Simulation summary

Q: What does r2SCAN+rVV10 give for Rb2Cu2ThSe4 (C2/m, monoclinic)?
A: The electron effective mass m_n* (density of states) is 1.1 m_e, the 300 K effective density of conduction-band states N_C is 3e+19 per cm³, the E_CB2 − E_CB1 is 0.86 eV, the effective mass of holes is 1.0 m_e, the m*_DOS,h is 2.7 m_e and the effective density of states in the valence band at 300 K is 1.1e+20 per cm³.

Task: estimate the PBEsol+DMFT result for Fe3GaGe2 (P6/mmm, hexagonal).
Answer: long-time d-shell moment in the paramagnet (maximum over sites) 1.131 μB, maximum short-time (τ = 0) d-shell moment 1.972 μB and quasiparticle mass enhancement 2.849

Q: What does HSE06 give for the aluminum–nitrogen complex (AlGa–NO) in monoclinic Ga2O3 (remark: Al_Ga–N_O(+3) has rearranged away from the named sites)?
A: The total spin moment for q = +3 is 0 μB.

Task: estimate the LDA result for the Ba2LaRh(100) surface (P4/nmm, tetragonal) (12.3-Å-thick slab).
Answer: vacuum work function 2.59 eV

Task: estimate the r2SCAN+rVV10 result for C21H13NOS2 (P-1).
Answer: principal EFG component V_zz at the O site 16.0 ×10²¹ V/m², asymmetry parameter of the electric field gradient at O 0.22, abs(C_Q) for O 9.92 MHz, highest ν_NQR(O) 2.95 MHz, principal EFG component V_zz at the N site -6.91 ×10²¹ V/m² and asymmetry parameter of the electric field gradient at N 0.45

Q: What does r2SCAN give for MgAg5Au4 (P-1, triclinic)?
A: The density of states at the Fermi energy including spin-orbit interaction is 0.27 per eV per atom.

Task: estimate the HISS result for SrCuSb (P6_3/mmc, hexagonal).
Answer: V/N 26.3 Å³ per atom

Task: estimate the r2SCAN+rVV10 result for AgBi3 (Pnma, orthorhombic).
Answer: magnetic moment per atom 0.00 μ_B/atom